ScSbO4 (I41md) by r²SCAN, Reuss's bound at 300 K -> r2SCAN Reuss-averaged bulk modulus at 300 K 184.2 GPa